Q: What does GFN1-xTB (tight binding) give for SiGe in Fmmm?
A: The volume of the conventional unit cell is 387.0 Å³ and the number of atoms in the cell is 16.

Task: estimate the DFT-PBEsol result for W2Mo4C5Si in P3m1.
Answer: volume of the conventional unit cell (Z = 1) 130.8 Å³

Q: What does DFT (r2SCAN) give for Nb12Ga3Sb in Pmmm?
A: The volume of the conventional unit cell (16 atoms) is 280.6 Å³.

Q: What does DFT (r2SCAN) give for HfPt8 in I4/mmm?
A: The volume of the conventional unit cell is 281.5 Å³, the number of atoms in the cell is 18 and the volume per atom is 15.64 Å³.

Q: What does PET-OMat-S (machine-learned potential) give for Pb4SnSTe4 in I4mm?
A: The volume of the conventional unit cell (Z = 2) is 674.3 Å³ and the volume per atom is 33.71 Å³.

Task: estimate the r²SCAN+U result for MgAlCrO4 spinel in Imma.
Answer: volume of the conventional unit cell 277.5 Å³, number of formula units Z 4 and volume per atom 9.910 Å³

Q: What does r²SCAN+rVV10 give for PbSnSeTe in P3m1?
A: The volume of the conventional unit cell is 296.3 Å³, the number of formula units Z is 2 and the volume per atom is 37.04 Å³.

Q: What does DFT (LDA) give for aluminium niobate in P-4m2?
A: The volume of the conventional unit cell (6 atoms) is 57.83 Å³.